Simulation summary

With r2SCAN+rVV10, we obtain for double-layer TiCl<sub>2</sub> (remark: this method failed a lab check: normal stiffness) a normal traction–separation stiffness of 45.7 GPa/nm.